Computed values

MACE-MPA-0 (machine-learned potential) gives PdMn2Ti3 [P4/mmm, #123] a unit cell volume (6 atoms) of 83.50 Å³.

r²SCAN+rVV10 gives MoSi2-type PdTi2 a unit cell volume of 94.62 Å³ and a number of atoms in the cell of 6.

GGA-PBEsol gives Al2GaB2N5 [Imm2, #44] a conventional cell volume of 172.2 Å³ and a number of formula units Z of 2.

r²SCAN gives RhRuFeGe [F-43m, #216] a unit-cell volume (16 atoms) of 214.1 Å³.

GGA-PBEsol gives MnP-type NiGe a cell volume V of 104.9 Å³ and a number of atoms in the cell of 8.

HSEsol gives MgTe2 [Pnnm, #58] a volume of the unit cell (Z = 2) of 176.6 Å³ and a volume per atom of 29.43 Å³.

r²SCAN+rVV10 predicts that Tl3NdSb2Se6 [C2/m] has a volume of the unit cell (24 atoms) of 695.3 Å³.

r²SCAN gives Ba3AgAl4 [Pmmn] a unit-cell volume (16 atoms) of 512.6 Å³ and a volume per atom of 32.04 Å³.